Sr2VMoO6 [Cmme]; r2SCAN+U and PBEsol+U (remark: has imaginary modes); electronic permittivity: 10.5; refractive index: 3.24; birefringence: 1.022; reflectance below the gap: 0.279; electronic polarisability: 22.1 Å³ per formula unit; highest polar longitudinal frequency: 721 cm-1
Fr2TlBr4 [I4/mmm]; r2SCAN+rVV10; electrons per atom (filled shells, Tl 6s): 1.5; band centre from the Fermi level (filled shells, Tl 6s): -5.33 eV; electrons per atom (filled shells, Tl 6p): 1.3; electrons per atom (filled shells, Br 4p): 5.5; band centre from the Fermi level (filled shells, Br 4p): -2.41 eV
CaAg6F12 [P1]; r2SCAN meta-GGA; mean on site force constant (Ag): 150 N/m; mean on site force constant (Ca): 154 N/m; mean on site force constant (F): 76 N/m
C16H16CuN2O10 [P-1]; r2SCAN+rVV10; computed band gap: 1.42 eV
MgCl2·2H2O [C2/m]; r2SCAN+rVV10; nearest neighbours (O–H): 0.97 Å; nearest neighbours (Mg–O): 2.02 Å; nearest neighbours (H–Cl): 2.21 Å
La3ScSb4 [P2/c]; r2SCAN+rVV10; states at Fermi level with spin-orbit coupling: 0.10 per eV per atom
CaRh2TeO6 [R3]; r2SCAN meta-GGA; electrons per atom (filled shells, Rh 4d): 7.3; band centre from the valence band top (filled shells, Rh 4d): -2.59 eV; electrons per atom (filled shells, Te 5s): 1.5; band centre from the valence band top (filled shells, Te 5s): -9.71 eV; electrons per atom (filled shells, Te 5p): 1.9; band centre from the valence band top (filled shells, Te 5p): -5.65 eV
Bi4Se5S [C2/m]; r2SCAN with spin–orbit coupling (remark: The undoped crystal's own electrons and holes change the coefficient by 10 μV/K or more up to 10²⁰ per cm³ at 300 K, up to 10²¹ at 600 K and up to 10²¹ at 900 K, and the second set's often at heavier doping and lower temperature too. Those values, of which some even have their sign reversed, hang on the overlap, and on giving electrons and holes the same relaxation time. r2SCAN can close a real gap. HSE06 gives these bands a gap of 0.07 eV); undoped Seebeck coefficient (best conducting, 300 K): -44 μV/K; undoped Seebeck coefficient (best conducting, 600 K): -79 μV/K; undoped Seebeck coefficient (best conducting, 900 K): -86 μV/K; undoped Seebeck coefficient (second, 300 K): -15 μV/K; undoped Seebeck coefficient (second, 600 K): -73 μV/K; undoped Seebeck coefficient (second, 900 K): -88 μV/K
monoclinic RbTaO3 [C2/m], Cl on O's site, site 4i at 0.33 0 0.91, in the growth that favours it most; r2SCAN with HSE06 band edges; formation energy with Fermi level in mid gap: -0.02 eV
Zn4(P2S6)3 [C2/m]; r2SCAN+rVV10; electrons per atom (filled shells, Zn 3d): 10; band centre from the valence band top (filled shells, Zn 3d): -6.32 eV; electrons per atom (filled shells, P 3p): 2.8; electrons per atom (filled shells, S 3p): 4.6; band centre from the valence band top (filled shells, S 3p): -2.67 eV
CdTe(111)B covered by cubic HfO2(111); r2SCAN+rVV10 with HSE06 band edges; valence offset (film less substrate): -3.35 eV; conduction offset (film less substrate): 0.788 eV
LuOsPO [P4/nmm]; r2SCAN meta-GGA; states at Fermi level with spin-orbit coupling: 0.20 per eV per atom; cohesive energy with spin-orbit coupling: 6.53 eV/atom